Computed values

DFT (r2SCAN) gives Hf$_{4}$BiSbP$_{2}$ (P$\bar{6}$m2) a Sb 5s electron count per atom (filled states) of 1.5, a Sb 5s-band center vs. E$_{F}$ (occupied states) of -9.93 eV, a Sb 5p electron count per atom (filled states) of 3.6, a Sb 5p-band center vs. E$_{F}$ (occupied states) of -3.11 eV, a P 3p electron count per atom (filled states) of 3.7 and a P 3p-band center vs. E$_{F}$ (occupied states) of -4.52 eV.
GAM gives W2Mo (Cmmm) a calculated VBM–CBM gap of 0.00 eV.
r2SCAN with HSE06 band edges gives Se on O's site in monoclinic ZrO2 (P21/c) (site 4e at 0.43 0.17 0.66) (remark: further charges may be stable) a charge-state transition level (+2/+4) referenced to the VBM of 1.64 eV, a charge-state transition level (+2/+4) under the CBM of 3.57 eV, a charge-state transition level (0/+2) referenced to the VBM of 2.27 eV, a charge-state transition level (0/+2) under the CBM of 2.94 eV, a charge-state transition level (−2/0) referenced to the VBM of 5.17 eV and a charge-state transition level (−2/0) under the CBM of 0.04 eV.
r2SCAN+rVV10 gives Ti$_{3}$Se$_{2}$S$_{4}$ (P3m1) a mean Bader effective charge Q$_{B}$ of Ti of 1.80 e, a mean Bader effective charge Q$_{B}$ of Se of -0.80 e and a mean Bader effective charge Q$_{B}$ of S of -0.95 e.
DFT (r2SCAN) predicts that the Zr-Ti-Fe compound ZrTi$_{5}$Fe$_{6}$ (Cmmm) has a N(E$_{F}$) of 0.19 per eV per atom.
SOGGA11 predicts that rhenium chromium boride (ReCrB$_{2}$) (Amm2) has a formation energy of -0.26 eV atom⁻¹.
r2SCAN+U gives Na$_{6}$Cu$_{9}$(PO$_{4}$)$_{8}$ (P$\bar{1}$) a depth of the other spin channel's band edge below the valence band maximum of 0.26 eV and a spin splitting between the conduction band edges of 0.13 eV.
DFT (r2SCAN) gives calcium scandium sulfide (Ca$_{2}$ScS$_{3}$) (P$\bar{3}$m1) a C$_{11}$ of 139 GPa, a C$_{12}$ of 35.6 GPa, a C$_{13}$ of 46.2 GPa, a C$_{33}$ of 135 GPa, a C$_{44}$ of 63.4 GPa and a C$_{14}$ of 16.8 GPa.